Simulation summary

formula & symmetry & method & remark & net magnetic moment [μB/formula unit] \\
\hline
ZnMn6GeN2 & Pmmn, orthorhombic & r²SCAN & - & 0.00 \\
Mn2ErSi2 & I4/mmm, tetragonal & r²SCAN & other calculations of this phase find no net moment & 6.98 \\
MnPb2I6 & P-31m, trigonal & HISS & other calculations of this phase find no net moment & 5.00 \\
CuBTe2 & I-42d, tetragonal & HSE06+D3 & - & 0.00 \\
U2PN2 & P-3m1, trigonal & LDA & - & 0.96 \\
IrS2 & P-1 & r²SCAN & - & 0.00 \\
Mg3Nb6O9F2 & P-3m1 & r²SCAN & - & 0.00 \\
BeB2O4 & R-3, rhombohedral & r²SCAN & - & 0.00 \\
OsMg2TlO6 & R-3, rhombohedral & HSE & - & 0.00 \\
NbHfS & P4/nmm, tetragonal & MS2 & - & 0.00 \\
Ti6Rh7Al16 & Fm-3m & r²SCAN & the magnetic order is undecided & 0.69 \\
Zr3Ru & I-42m & r²SCAN & - & 0.00 \\
PbRuSr2O6 & P4/mmm, tetragonal & LDA & another spin order may be lower & 2.4 \\
BiGdLaO2 & P4/mmm, tetragonal & GGA-PBEsol & another spin order may be lower & 6.94 \\
VZnAs2S6 & C2, monoclinic & r2SCAN+rVV10 & - & 0.00 \\
Fe4BN4 & I-4, tetragonal & r²SCAN & - & 0.00 \\
ZrZnBa2S5 & I4/mmm, tetragonal & r²SCAN & - & 0.00 \\
NiPd2Fe4Mn & P4/mmm, tetragonal & MGGAC & another spin order may be lower & 17.25 \\
Sn5PbPt3 & Cmce, orthorhombic & r²SCAN & - & 0.00 \\
Rb3YF6 & P21/c & r²SCAN & - & 0.00 \\
VW3S8 & P-6m2, hexagonal & LDA & - & 0.00 \\
CdMg3S4 & Pmn2_1, orthorhombic & HSEsol & - & 0.00 \\
MgSbF5 & P2_1/c, monoclinic & r²SCAN & - & 0.00 \\
FeLiK2I6 & P2_1/c, monoclinic & r2SCAN+rVV10 & - & 0.00 \\